RaFe₂P₄O₁₄ [P-1] was studied in HSE, where its theoretical E_g equals 4.12 eV.
Within HSE, TlHCl4 [C2/c] is found to have a theoretical E_g of 3.43 eV.